According to HSE06 + spin-orbit coupling, holes in NaInSi2O6 in C2/c has a Seebeck coefficient at 900 K (doping 1e+18 per cm³) of 800 μV/K, a Seebeck coefficient at 900 K (doping 1e+19 per cm³) of 602 μV/K, a Seebeck coefficient at 900 K (doping 1e+20 per cm³) of 404 μV/K and a Seebeck coefficient at 900 K (doping 1e+21 per cm³) of 208 μV/K. At the r2SCAN+U level, the nickel platinum fluoride NiPtF6 in R-3 (at T = 300 K) shows a frequency below which heat is carried (50%) of 61 cm-1 and a frequency below which heat is carried (90%) of 160 cm-1. According to HSE06 hybrid DFT, ordered Ba0.5Ca0.5AuAg in P-3m1 has a lowest optical phonon at the zone centre (negative if imaginary) of 42.86 cm⁻¹. At the HSE06 hybrid DFT level, the Sb–vacancy complex (Sb_Sn–V_Sn) in rutile SnO2 (remark: Sb_Sn–v_Sn can rearrange into a lower defect; v_Sn(-4) may not be converged; v_Sn can rearrange into a lower defect) shows a binding energy (positive if they attract) (Fermi level at the conduction band's bottom) of 1.98 eV. According to r2SCAN meta-GGA, the platinum silicide Pt3Si2 in Cmcm has a width of hyperbolic range of 0.00 eV and a mean interband ε2 from 800 to 2500 nm of 21. According to r2SCAN meta-GGA, CaY2F8 in Fmm2 has a mean electron mass of 0.65 m_e. At the r2SCAN+rVV10 level, La6AsTe3S2 in C2/m shows a states at the Fermi level per eV per atom of its element (S 3p) of 0.031. At the HSE06 hybrid DFT level, In4AlP4As in R3m (+2% biaxial strain in the (11-20) plane) shows a volume of 25.8 Å³/atom. At the r2SCAN+rVV10 level, C14H22O4 in P-1 shows an energy above hull of 172 meV/atom, a cohesive energy of 4.53 eV/atom and a density of 1.26 g/cm³. At the r2SCAN meta-GGA level, the terbium rhodium germanide TbRh2Ge2 in I4/mmm shows a reflectance (450 nm) of 44 %, a reflectance (550 nm) of 50 %, a reflectance (633 nm) of 53 % and a reflectance (650 nm) of 54 %. At the r2SCAN+rVV10 level, Ga4SnSe7 in Pmn21 shows an energy of formation of -0.65 eV/atom. At the r2SCAN+U level, LaCoTeO6 in P312 (remark: signs depend on the cell's orientation) shows a piezoelectric stress coefficient (e14) of -0.27 C/m² and a piezoelectric stress coefficient (e22) of -0.41 C/m². According to r2SCAN meta-GGA, the calcium palladium germanide Ca2Pd3Ge in R-3m has a width of hyperbolic range of 0.00 eV and a mean interband ε2 from 800 to 2500 nm of 42. According to r2SCAN meta-GGA, ZrSbH in P-6m2 has a states at the Fermi level per eV per atom of its element (Zr 4d) of 0.009, a states at the Fermi level per eV per atom of its element (Sb 5s) of 0.00, a states at the Fermi level per eV per atom of its element (Sb 5p) of 0.00 and a states at the Fermi level per eV per atom of its element (H 1s) of 0.00. At the HSE06 hybrid DFT level, C9H10ClNO3 in Cc shows a calculated least direct gap of 5.09 eV and a calculated band gap with spin-orbit coupling of 5.00 eV. At the HISS level, wurtzite MnO (remark: not the ground state) shows a net moment of 2.50 μB/atom.